compound	symmetry	theory	result
Ba4PtAu	#12	DFT (PBEsol)	cell volume V (12 atoms) 538.6 Å³
V5Ge3	P63/mcm	CHGNet 0.3.0 (machine-learned potential)	cell volume V (Z = 2) 225.1 Å³
YAgTe2	#156	r²SCAN+rVV10	cell volume V 125.3 Å³; number of atoms in the cell 4
Zn2Sn2Se3Te3	#8	PBE+D3(BJ)	cell volume V 565.9 Å³; number of atoms in the cell 20; volume per atom 28.30 Å³